Simulation summary

* zinc germanium nitride (No. 14): MACE-MPA-0 (machine-learned potential) volume of the conventional unit cell 199.0 Å³, number of formula units Z 4
* hcp iridium (No. 194): r2SCAN cell volume (2 atoms) 28.71 Å³, volume per atom 14.35 Å³
* ScFe6Ge6 (No. 191): r2SCAN cell volume (13 atoms) 179.9 Å³
* Sc4C2PI (No. 166): r2SCAN+rVV10 unit cell volume (hexagonal axes, 24 atoms) 415.2 Å³